DFT results

| Crystal | Space group | Functional | Result |
|---|---|---|---|
| NaLaTi2O6 (sodium lanthanum titanium oxide) | I-42m, tetragonal | DFT-PBE | unit cell volume 235.3 Å³; number of atoms in the cell 20 |
| GeSi5C5Sn | R3, rhombohedral | DFT-PBE | unit cell volume (hexagonal axes) 463.6 Å³; number of atoms in the cell 36 |